r2SCAN linear response predicts that sodium iron arsenide (P4/nmm, #129) has a spin-wave bandwidth (linear response) of 283 meV, a Curie-Weiss temperature from linear response of -695 K and a spin-wave velocity (linear response) of 83.9 km s⁻¹.
r2SCAN linear response predicts that In$_2$CrAsTe$_3$ (R3m, #160) has a spin-wave bandwidth (linear response) of 150 meV and a Curie-Weiss temperature from linear response of 572 K.
r2SCAN linear response predicts that SrLaCuCoO$_5$ (P4mm, #99) has a spin-wave bandwidth (linear response) of 510 meV, a Curie-Weiss temperature from linear response of -948 K and a spin-wave velocity (linear response) of 66.4 km s⁻¹.
r2SCAN linear response gives Sc$_2$VTe$_4$ (Cm, #8) a spin-wave bandwidth (linear response) of 17 meV, a Curie-Weiss temperature from linear response of -107 K and a spin-wave velocity (linear response) of 9.7 km s⁻¹.
r2SCAN linear response gives AgPdF$_3$ (R-3c, #167) a spin-wave bandwidth (linear response) of 206 meV, a Curie-Weiss temperature from linear response of -618 K and a spin-wave velocity (linear response) of 77.0 km s⁻¹.
r2SCAN linear response gives CoRh$_2$Se$_4$ (Fd-3m, #227) a spin-wave bandwidth (linear response) of 75 meV, a Curie-Weiss temperature from linear response of -282 K and a spin-wave velocity (linear response) of 37.3 km s⁻¹.